Crystal	Symmetry	System	Functional	Remark	Result
La₃NiCu₃	No. 12	-	r²SCAN	-	La 5d projected DOS at the Fermi level (states/eV per La atom) 0.86; La 4f projected DOS at the Fermi level (states/eV per La atom) 0.079; Ni 3d projected DOS at the Fermi level (states/eV per Ni atom) 0.29; Cu 3d projected DOS at the Fermi level (states/eV per Cu atom) 0.069
Sr₅CaSe₆ (1 3 1) surface	No. 12	outermost layer Sr₅CaSe₆, subsurface Sr₅CaSe₆, from the bulk band edges	HSE06	-	CBM depth below vacuum 2.0 eV
Sc6Se5S	C2/m	(131) surface, ending in Sc over Sc4Se5S	r²SCAN	-	specific surface energy 0.6 J/m²
Cd₂Zn₃S₂Se₃	No. 44	+1.5% (001) biaxial strain	PBEsol	doubtful	ε_∞ (isotropic average) 7.182; isotropically averaged refractive index n(λ → ∞) 2.680
magnesium boronitride	No. 123	at 15 GPa	B1WC	-	calculated bandgap energy 1.2 eV
YIrPdSi₂	No. 119	-	r²SCAN	-	width of the hyperbolic frequency range 0.00 eV; mean ε2 over 800–2500 nm (interband only, no Drude term) 36
BaGa(BO₃)F₂	No. 176	-	r2SCAN shifted to the HSE06 gap	-	RI at 589 nm (polarization ⊥ c) 1.68; refractive index along the c axis at 589 nm 1.64
nickel ditelluride–1L-MoS₂ interface	-	-	r2SCAN+rVV10 with HSE06 band edges	this method failed a lab check: a barrier's change between two contacts, against spectra	Schottky barrier to the conduction band 0.541 eV; Schottky barrier to the valence band 1.54 eV
Ac₂O₂(CO₃)	No. 63	-	r²SCAN	-	electron band mass 0.53 m0
V₂MnIr	No. 216	-	r²SCAN	-	magnetic moment 0.5 μB/atom
BaCo₃O₆	No. 12	absolute temperature 300 K	r2SCAN+U	-	κ_lat 26 W m-1 K-1; lattice thermal conductivity κ_pure of isotopically pure material 26 W m-1 K-1; lattice thermal conductivity κ_L for 100 nm grains 19 W m-1 K-1; lattice component of thermal diffusivity 11 mm²/s; isochoric volumetric heat capacity 2.31 MJ/(m³ K); heat-capacity-weighted anharmonic linewidth (% of frequency) 0.62
La₃AsS₆	No. 36	mobile electrons	r2SCAN+SOC	-	maximum S²σ/τ at 300 K 8.7 ×10¹⁰ W/(m K² s); maximum S²σ/τ at 600 K 12 ×10¹⁰ W/(m K² s); maximum S²σ/τ at 900 K 13 ×10¹⁰ W/(m K² s)
Lu₆MnCo₉Si₂	No. 164	j: 0.7, double counting: fixed, bands: pbesol, kelvin: 600	PBEsol+DMFT at 600 K with J = 0.7 eV and a fixed double counting	-	smaller of the magnetic-ion shares of the valence and conduction band edge states in DMFT, taken as 0 when no gap exists or a wide band sets it 0.00 %
LiNiPdO₄	No. 74	-	r2SCAN+U	-	calculated smallest direct gap 0.69 eV
Ta₂WAl₉	No. 69	-	PBEsol	-	wavenumber of the lowest-lying optical phonon at the Brillouin zone centre (negative if imaginary) 62.67 1/cm; EPC constant λ 0.495; mean free path of electrons at 300 K 6.872 nm
KBe₂GaF₈	No. 12	-	r²SCAN	-	electron band mass 0.76 m0
YRu₂P₂	No. 139	-	PET-OMat-S (machine-learned potential)	-	formation enthalpy -1.0 eV per atom
Sc₂MgCo₂	No. 83	-	r²SCAN	-	Sc magnetic moment -0.31 μ_B; Co magnetic moment 1.35 μ_B
Sr₃Pd₂Ag	No. 62	-	r²SCAN	-	plasma frequency 2.23 eV; square root of the mean-square Fermi velocity 3.25 ×10⁵ m/s; ρ_0 × λ 35.1 ×10⁻¹⁶ Ω m²; minimum unscreened plasma frequency 2.13 eV; largest principal value of ω_p 2.34 eV; ρλ product along the best axis 32.9 ×10⁻¹⁶ Ω m²
Li₄CrTaO₆	No. 5	-	r2SCAN+SOC	-	MAE per unit volume 0.0076 MJ/m³
Ba₄Pd₄Li₃AgZn₄	No. 160	-	BEEF-vdW	-	electronic density of states near the Fermi level (within about 0.4 eV) 0.529 states/eV per atom
Mo₂BSi	No. 194	-	HSE06	-	electronic density of states near the Fermi level (within about 0.2 eV) 0.336 states/eV per atom
Rh₀.₅Co₁.₅MnGe	No. 225	configurationally random alloy	r²SCAN	-	mean magnitude of m_s(Co) inside atomic spheres 1.18 μ_B; mean magnitude of m_s(Rh) inside atomic spheres 0.23 μ_B; mean magnitude of m_s(Mn) inside atomic spheres 3.34 μ_B
InGa₅TlSb₇	No. 160	-	PET-OMat-S+D3(BJ) (machine-learned potential)	-	wavenumber of the lowest-lying optical phonon at the Brillouin zone centre (negative if imaginary) 16.19 1/cm